With r2SCAN, we obtain for calcium carbonate in No. 2 a density of 2.77 g/cm³, an energy above competing phases of 7 meV/atom and a cohesive energy of 6.07 eV/atom. In the lab, CaCO3 (R-3c) shows a cohesive energy of 2849.3 kJ/mol (298.15 K, enthalpy of atomisation at 298 K). In the lab, CaCO3 (calcite, R-3c) shows a density of 2.713 g/cm³ (X-ray diffraction).

With HSE06, we obtain for a random alloy of Ti0.5V3.5O7 in P1 a calculated band gap of 1.50 eV.